cubic Rb<sub>3</sub>NaH<sub>4</sub> (space group Pm-3m) was studied in PET-MAD-S 1.6+D3(BJ) (machine-learned potential), where its unit cell volume equals 187.0 Å³ and its number of formula units Z equals 1.
Within HSE06 hybrid DFT, triclinic Hg<sub>36</sub>O<sub>35</sub>(O<sub>3</sub>) (space group P1) is found to have a unit-cell volume (74 atoms) of 1367 Å³.
orthorhombic InAlNSb (space group P222<sub>1</sub>) was studied in HSEsol (remark: doubtful: it relaxed to a cell whose proportions differ from the given one's by over 8%), where its cell volume V equals 161.1 Å³ and its number of atoms in the cell equals 8.
tetragonal Cr<sub>3</sub>P (space group I-42m) was studied in r2SCAN meta-GGA, where its unit cell volume (32 atoms) equals 359.5 Å³.
Within r2SCAN+U, Ba2Cu2CoAmO7 (space group Pmm2) is found to have a unit cell volume of 177.2 Å³ and a number of formula units Z of 1.
ZrSn5Ga2O2 (space group Amm2) was studied in HISS, where its unit cell volume equals 409.2 Å³ and its number of formula units Z equals 2.
Within r2SCAN+U, trigonal K<sub>3</sub>Mo(PO<sub>4</sub>)<sub>2</sub> (space group P-3m1) is found to have a conventional cell volume of 196.4 Å³ and a number of formula units Z of 1.
Within DFT-LDA, orthorhombic HfSn<sub>2</sub>GeO<sub>8</sub> (space group Cmmm) is found to have a unit cell volume (24 atoms) of 269.3 Å³.
Within r2SCAN+U, coffinite (uranium orthosilicate) is found to have a cell volume V (Z = 4) of 307.0 Å³.
orthorhombic Cs<sub>2</sub>SeS<sub>2</sub> (space group Cmc2<sub>1</sub>) was studied in HSE06 hybrid DFT, where its unit cell volume (Z = 4) equals 733.8 Å³ and its volume per atom equals 36.69 Å³.
Within GFN1-xTB (tight binding), monoclinic In<sub>2</sub>GaAl<sub>3</sub>P<sub>6</sub> (space group Cm) is found to have a cell volume V (Z = 2) of 551.9 Å³.
hexagonal SrAuBi (space group P6<sub>3</sub>mc) was studied in DFT (PBE), where its volume of the unit cell (Z = 2) equals 182.9 Å³.
Within TPSS, Ta (space group Fm-3m) is found to have a conventional cell volume of 74.04 Å³, a number of atoms in the cell of 4 and a volume per atom of 18.51 Å³.
Within PET-OMat-S (machine-learned potential), Nb4CN (space group P21/m) is found to have a volume of the unit cell (12 atoms) of 169.8 Å³.
Within r2SCAN meta-GGA, tetragonal MnAu<sub>4</sub>In (space group P4/mmm) is found to have a unit cell volume (Z = 1) of 108.1 Å³.
Within EAM (force field), CoCuAl (space group F-43m) is found to have a unit cell volume of 184.1 Å³ and a number of atoms in the cell of 12.